[r²SCAN] LaMgAgGe2 [I-4m2]: plasma frequency = 3.71 eV, rms Fermi velocity = 4.16 ×10⁵ m/s, resistivity times mean free path = 16.8 ×10⁻¹⁶ Ω m², lowest plasma frequency = 3.24 eV, highest plasma frequency = 4.52 eV, resistivity times mean free path along best axis = 10.5 ×10⁻¹⁶ Ω m²
[r2SCAN+rVV10] monoclinic Ba₅Sn₂Bi₅ [C2/m]: plasma frequency = 1.59 eV, rms Fermi velocity = 3.42 ×10⁵ m/s, resistivity times mean free path = 72.1 ×10⁻¹⁶ Ω m², lowest plasma frequency = 0.84 eV, highest plasma frequency = 2.02 eV, resistivity times mean free path along best axis = 45.5 ×10⁻¹⁶ Ω m²
[r²SCAN] orthorhombic Sc₄HfP₅ [Immm]: plasma frequency = 3.61 eV, rms Fermi velocity = 7.12 ×10⁵ m/s, resistivity times mean free path = 27.8 ×10⁻¹⁶ Ω m², lowest plasma frequency = 3.04 eV, highest plasma frequency = 3.94 eV, resistivity times mean free path along best axis = 24.3 ×10⁻¹⁶ Ω m²
[r²SCAN] monoclinic NbVNi₄ [C2/m]: plasma frequency = 4.08 eV, rms Fermi velocity = 3.37 ×10⁵ m/s, resistivity times mean free path = 10.5 ×10⁻¹⁶ Ω m², lowest plasma frequency = 2.99 eV, highest plasma frequency = 5.03 eV, resistivity times mean free path along best axis = 6.77 ×10⁻¹⁶ Ω m²
[r²SCAN] Ca3EuPt2Si6 [P6/mmm]: plasma frequency = 2.42 eV, rms Fermi velocity = 4.33 ×10⁵ m/s, resistivity times mean free path = 39.4 ×10⁻¹⁶ Ω m², lowest plasma frequency = 2.35 eV, highest plasma frequency = 2.45 eV, resistivity times mean free path along best axis = 34.8 ×10⁻¹⁶ Ω m²
[r²SCAN] Y3NiSi3 [Imm2]: plasma frequency = 2.49 eV, rms Fermi velocity = 3.03 ×10⁵ m/s, resistivity times mean free path = 25.3 ×10⁻¹⁶ Ω m², lowest plasma frequency = 1.79 eV, highest plasma frequency = 3.06 eV, resistivity times mean free path along best axis = 17.4 ×10⁻¹⁶ Ω m²
[r²SCAN] orthorhombic CaPdZn₂Si [Imm2]: plasma frequency = 5.66 eV, rms Fermi velocity = 6.92 ×10⁵ m/s, resistivity times mean free path = 11.4 ×10⁻¹⁶ Ω m², lowest plasma frequency = 5.09 eV, highest plasma frequency = 5.99 eV, resistivity times mean free path along best axis = 10.3 ×10⁻¹⁶ Ω m²
[r²SCAN] hexagonal Y₂Ru₁₂Si₇ [P6̄]: plasma frequency = 2.00 eV, rms Fermi velocity = 1.56 ×10⁵ m/s, resistivity times mean free path = 21.1 ×10⁻¹⁶ Ω m², lowest plasma frequency = 1.24 eV, highest plasma frequency = 3.00 eV, resistivity times mean free path along best axis = 10.4 ×10⁻¹⁶ Ω m²
[r²SCAN] SrIrAl [P4/nmm]: plasma frequency = 3.38 eV, rms Fermi velocity = 5.31 ×10⁵ m/s, resistivity times mean free path = 24.0 ×10⁻¹⁶ Ω m², lowest plasma frequency = 1.90 eV, highest plasma frequency = 3.92 eV, resistivity times mean free path along best axis = 18.2 ×10⁻¹⁶ Ω m²
[r2SCAN+rVV10] orthorhombic AuInZrTe₃ [Cmcm]: plasma frequency = 0.89 eV, rms Fermi velocity = 2.74 ×10⁵ m/s, resistivity times mean free path = 191 ×10⁻¹⁶ Ω m², lowest plasma frequency = 0.43 eV, highest plasma frequency = 1.25 eV, resistivity times mean free path along best axis = 103 ×10⁻¹⁶ Ω m²
[r²SCAN] Ba6Rh2Ag [P-31m]: plasma frequency = 2.08 eV, rms Fermi velocity = 3.43 ×10⁵ m/s, resistivity times mean free path = 40.8 ×10⁻¹⁶ Ω m², lowest plasma frequency = 1.93 eV, highest plasma frequency = 2.35 eV, resistivity times mean free path along best axis = 31.1 ×10⁻¹⁶ Ω m²
[r²SCAN] cubic TaNb₆Al [Pm3̄]: plasma frequency = 3.03 eV, rms Fermi velocity = 2.79 ×10⁵ m/s, resistivity times mean free path = 16.2 ×10⁻¹⁶ Ω m²
[r²SCAN] hexagonal SrMg₂Pt₃ [P6/mmm]: plasma frequency = 5.32 eV, rms Fermi velocity = 7.33 ×10⁵ m/s, resistivity times mean free path = 13.4 ×10⁻¹⁶ Ω m², lowest plasma frequency = 4.30 eV, highest plasma frequency = 6.93 eV, resistivity times mean free path along best axis = 9.01 ×10⁻¹⁶ Ω m²
[r²SCAN] tetragonal LaPdGe [I4₁md]: plasma frequency = 3.09 eV, rms Fermi velocity = 3.88 ×10⁵ m/s, resistivity times mean free path = 22.2 ×10⁻¹⁶ Ω m², lowest plasma frequency = 2.53 eV, highest plasma frequency = 3.33 eV, resistivity times mean free path along best axis = 19.1 ×10⁻¹⁶ Ω m²
[r²SCAN] hexagonal Mg₃Ag₃AuZn₂ [P6̄2m]: plasma frequency = 6.27 eV, rms Fermi velocity = 10.2 ×10⁵ m/s, resistivity times mean free path = 13.7 ×10⁻¹⁶ Ω m², lowest plasma frequency = 5.65 eV, highest plasma frequency = 6.55 eV, resistivity times mean free path along best axis = 12.9 ×10⁻¹⁶ Ω m²
[r²SCAN] monoclinic FeRuSb₄ [P2/m]: plasma frequency = 1.38 eV, rms Fermi velocity = 2.54 ×10⁵ m/s, resistivity times mean free path = 70.9 ×10⁻¹⁶ Ω m², lowest plasma frequency = 1.17 eV, highest plasma frequency = 1.62 eV, resistivity times mean free path along best axis = 62.3 ×10⁻¹⁶ Ω m²
[r²SCAN] MnPt2Ag [P4/mmm]: plasma frequency = 4.87 eV, rms Fermi velocity = 6.00 ×10⁵ m/s, resistivity times mean free path = 13.3 ×10⁻¹⁶ Ω m², lowest plasma frequency = 4.10 eV, highest plasma frequency = 5.22 eV, resistivity times mean free path along best axis = 11.7 ×10⁻¹⁶ Ω m²
[r²SCAN] tetragonal FeRh₂Cu [P4/mmm]: plasma frequency = 3.95 eV, rms Fermi velocity = 3.19 ×10⁵ m/s, resistivity times mean free path = 11.4 ×10⁻¹⁶ Ω m², lowest plasma frequency = 1.64 eV, highest plasma frequency = 4.69 eV, resistivity times mean free path along best axis = 8.11 ×10⁻¹⁶ Ω m²
[r²SCAN] La2Au3Sn6 [I4mm]: plasma frequency = 3.67 eV, rms Fermi velocity = 5.53 ×10⁵ m/s, resistivity times mean free path = 22.5 ×10⁻¹⁶ Ω m², lowest plasma frequency = 2.65 eV, highest plasma frequency = 4.08 eV, resistivity times mean free path along best axis = 18.4 ×10⁻¹⁶ Ω m²
[r²SCAN] hexagonal Ba₂Sr₃Al₅Sn [P6̄m2]: plasma frequency = 2.13 eV, rms Fermi velocity = 4.66 ×10⁵ m/s, resistivity times mean free path = 53.5 ×10⁻¹⁶ Ω m², lowest plasma frequency = 1.58 eV, highest plasma frequency = 2.36 eV, resistivity times mean free path along best axis = 43.5 ×10⁻¹⁶ Ω m²
[r²SCAN] trigonal Ti₆CN [P3̄1c]: plasma frequency = 1.76 eV, rms Fermi velocity = 1.45 ×10⁵ m/s, resistivity times mean free path = 25.1 ×10⁻¹⁶ Ω m², lowest plasma frequency = 1.65 eV, highest plasma frequency = 1.81 eV, resistivity times mean free path along best axis = 23.2 ×10⁻¹⁶ Ω m²
[r²SCAN] monoclinic CrRh [C2/m]: plasma frequency = 4.08 eV, rms Fermi velocity = 3.44 ×10⁵ m/s, resistivity times mean free path = 11.1 ×10⁻¹⁶ Ω m², lowest plasma frequency = 2.97 eV, highest plasma frequency = 4.55 eV, resistivity times mean free path along best axis = 9.28 ×10⁻¹⁶ Ω m²
[r²SCAN] tetragonal NiRuIrPt [P4mm]: plasma frequency = 6.30 eV, rms Fermi velocity = 4.78 ×10⁵ m/s, resistivity times mean free path = 6.23 ×10⁻¹⁶ Ω m², lowest plasma frequency = 5.16 eV, highest plasma frequency = 6.80 eV, resistivity times mean free path along best axis = 5.19 ×10⁻¹⁶ Ω m²
[r²SCAN] hexagonal Ba₄SrAl₆ [P6̄m2]: plasma frequency = 2.35 eV, rms Fermi velocity = 2.88 ×10⁵ m/s, resistivity times mean free path = 29.4 ×10⁻¹⁶ Ω m², lowest plasma frequency = 2.30 eV, highest plasma frequency = 2.44 eV, resistivity times mean free path along best axis = 26.8 ×10⁻¹⁶ Ω m²